{"formula": "Cd3MgS2Se2", "sg": "R-3m", "xc": "MACE-MPA-0 (machine-learned potential)", "cell volume V (hexagonal axes, 24 atoms) [Å³]": 517.9}
{"formula": "Hf7ZrO16", "sg": "P1", "xc": "DFT-r2SCAN", "cell volume V (24 atoms) [Å³]": 267.8, "volume per atom [Å³]": 11.16}
{"formula": "PtB", "sg": "C2/m", "xc": "PET-OMat-S (machine-learned potential)", "cell volume V [Å³]": 94.85, "number of atoms in the cell": 8, "volume per atom [Å³]": 11.86}
{"formula": "KLiZnTe2", "sg": "C2/m", "xc": "DFT-r2SCAN", "cell volume V [Å³]": 596.1, "number of atoms in the cell": 20}
{"formula": "MgTiNi4", "sg": "F-43m", "xc": "vdW-DF-C09", "cell volume V (Z = 4) [Å³]": 293.9, "volume per atom [Å³]": 12.25}
{"formula": "MgLaNi2S6", "sg": "Fm-3m", "xc": "DFT-r2SCAN", "cell volume V [Å³]": 733.4, "number of formula units Z": 4}
{"formula": "CsRh2P2", "sg": "I4/mmm", "xc": "r2SCAN+rVV10", "cell volume V (10 atoms) [Å³]": 218.6}
{"formula": "MgCdZn4Se4STe", "sg": "P1", "xc": "DFT-r2SCAN", "cell volume V (12 atoms) [Å³]": 295.8}